Calculated properties

crystal  symmetry  functional  result
MgCrN₂  No. 33  r²SCAN  product of resistivity and electron mean free path along the least favourable axis 189 ×10⁻¹⁶ Ω m²; charge-current spin polarization Pj 100 %
Ti₃Pd₃GeSi₂  No. 189  r²SCAN  C_abs/V of a small sphere in water (400–700 nm) 15 μm²/μm³; C_abs/V of a small sphere in water (700–1350 nm) 3.9 μm²/μm³
RbFeSe₂  No. 15  r²SCAN+rVV10  nearest-neighbour Fe–Se distance 2.36 Å; nearest-neighbour Rb–Se distance 3.51 Å
MnGa₂SbO₈  No. 65  PBEsol+DMFT  largest persistent d-electron local moment in the paramagnet 2.265 μ_B; largest instantaneous d-electron local moment 2.677 μ_B; QP mass enhancement 1.893
FeVSiO₅  No. 15  r²SCAN+U  bulk elastic modulus 195 GPa
PbAcO₂Cl  No. 107  r²SCAN+rVV10  calculated direct gap Eg^dir 3.54 eV; calculated band gap in the presence of spin-orbit coupling 2.87 eV
Zr2ZnGe2  C2/m  r²SCAN  avg. Bader charge (Zr) 1.34 e; avg. Bader charge (Zn) -0.31 e; avg. Bader charge (Ge) -1.18 e
AgTeF5  Pnma  r²SCAN+rVV10  density 5.52 g/cm³